Simulation summary

r2SCAN gives Ca2ZnAsN in P21/m a net moment per formula unit of 0.00 μB.

r2SCAN+D4 gives Al(OH)₃ in R3c, rhombohedral a net moment per formula unit of 0.00 μB.

r2SCAN+D4 gives TiTeS in P3m1, trigonal a net moment per formula unit of 0.00 μB.

PBEsol predicts that Mn₂AlB₂ MAB phase (remark: other calculations of this phase find no net moment) has a net moment per formula unit of 0.67 μB.

r2SCAN+rVV10 predicts that Ni4Ag in Immm (remark: another spin order may be lower) has a net moment per formula unit of 2.73 μB.

r2SCAN predicts that ScIr₃B in Pm3̄m, cubic has a net moment per formula unit of 0.00 μB.

r2SCAN gives EuLu₂S₃ in P3̄m1, trigonal a net moment per formula unit of 7.04 μB.

r2SCAN+rVV10 gives YAuTe2 in P-3m1 a net moment per formula unit of 0.00 μB.

r2SCAN predicts that K2BeSnSb2 in P-6m2 has a net moment per formula unit of 0.00 μB.

r2SCAN+rVV10 gives Be₄Te₃Se in P4̄3m, cubic a net moment per formula unit of 0.00 μB.

HSE06 gives double perovskite Rb₂NaInF₆ a net moment per formula unit of 0.00 μB.

r2SCAN predicts that Zr4HfCrN6 in C2/m (remark: another spin order may be lower) has a net moment per formula unit of 1.70 μB.

r2SCAN+rVV10 predicts that Li₂BaSnSe₄ in I4̄2m, tetragonal has a net moment per formula unit of 0.00 μB.

r2SCAN predicts that SbSiN in Pca21 has a net moment per formula unit of 0.00 μB.

r2SCAN gives BiV₂SbO₈ in C2, monoclinic a net moment per formula unit of 0.00 μB.

r2SCAN predicts that Ba3InS4Br in P-43m has a net moment per formula unit of 0.00 μB.

r2SCAN+rVV10 predicts that Cs2EuBr4 in I4/mmm (remark: the magnetic order is undecided) has a net moment per formula unit of 7.0 μB.

r2SCAN predicts that Nb2Ni2In in P4/mbm has a net moment per formula unit of 0.00 μB.

r2SCAN+U predicts that Ni₇Fe₁₀O₂₄ in C2/m, monoclinic has a net moment per formula unit of 0.00 μB.

r2SCAN gives Hf3V3Ga2B in P-62m a net moment per formula unit of 0.00 μB.

vdW-DF-cx gives Ir12Co2Ni in I4/m (remark: another spin order may be lower) a net moment per formula unit of 2.22 μB.

HSE06 gives KTiO(OH)₃ in R3, rhombohedral a net moment per formula unit of 0.00 μB.

vdW-DF-cx gives MnFe₃Co₂ in Cmmm, orthorhombic (remark: another spin order may be lower) a net moment per formula unit of 13.16 μB.

r2SCAN predicts that Fe₃Cu₄ in R3, rhombohedral (remark: another spin order may be lower) has a net moment per formula unit of 8.67 μB.